First-principles data

compound  method  remark  amorphous limit of thermal conductivity (Cahill–Pohl) at 300 K [W/m·K]  κ<sub>min</sub> (Cahill-Pohl, high-T limit) [W/m·K]  v<sub>L</sub> [km s⁻¹]  transverse sound velocity [km s⁻¹]
glassy 35.7La<sub>2</sub>O<sub>3</sub>-57.1HfO<sub>2</sub>-7.1Bi<sub>2</sub>O<sub>3</sub> (mol%)  r²SCAN+rVV10  a learned potential made the glass  0.73  0.78  4.26  2.19
glassy C<sub>69</sub>B<sub>16</sub>Si<sub>15</sub> (ρ = 2.917 g/cm³)  r²SCAN+rVV10  a learned potential made the glass  1.8  3.8  12.5  7.46